| crystal | symmetry | method | μ₀M_spin [T] |
|---|---|---|---|
| Co8 Hf3 Pd1 | R3m, #160 | r²SCAN+SOC | 0.76 |
| G-phase Hf6Co7Al16 | - | r²SCAN+SOC | 0.18 |
| Fe4 Pd3 Pt1 | Pmma, #51 | r²SCAN+SOC | 1.47 |
| Fe6CoRh | P4/mmm | r²SCAN+SOC | 2.34 |
| Fe3 Nb1 V2 | P4/mmm, #123 | r²SCAN+SOC | 0.44 |
| Co1 Ni5 Zn4 | P4/mmm, #123 | r²SCAN+SOC | 0.29 |
| Cu1 S4 V1 Zr1 | Imma, #74 | r²SCAN+SOC | 0.18 |
| Cr3 Hf2 Ir1 | P63/mmc, #194 | r²SCAN+SOC | 0.19 |